{"compound": "silver magnesium iodide (Ag2MgI4)", "space_group": "Cmmm", "method": "optB88-vdW", "calculated lowest direct band-gap energy E_dir [eV]": 0.475}
{"compound": "magnesium zinc manganese oxide (MgZnMn2O6)", "space_group": "R3", "method": "r2SCAN+U", "closest Mn–O contact distance [Å]": 1.89, "closest Zn–O contact distance [Å]": 1.98, "closest Mg–O contact distance [Å]": 2.01}
{"compound": "amorphous silicon germanium aluminum oxide (Ge/(Si+Ge+Al) = 0.34, Al/(Si+Ge+Al) = 0.14)", "method": "r2SCAN+rVV10", "remark": "a learned potential made the glass; this method failed its lab check; its conductivities tend to be low", "k_AF (T = 100 K) [W/(m K)]": 0.413, "k_AF (T = 150 K) [W/(m K)]": 0.547, "k_AF (T = 200 K) [W/(m K)]": 0.632, "k_AF (T = 250 K) [W/(m K)]": 0.692, "k_AF (T = 400 K) [W/(m K)]": 0.796, "k_AF (T = 500 K) [W/(m K)]": 0.834}
{"compound": "Sc-Os-Cu-Ga compound Sc4OsCu2Ga", "space_group": "R-3m", "method": "r²SCAN", "spectral reflectance R(λ) at 450 nm [%]": 47, "spectral reflectance R(λ) at 550 nm [%]": 43, "spectral reflectance R(λ) at 633 nm [%]": 37, "spectral reflectance R(λ) at 650 nm [%]": 36}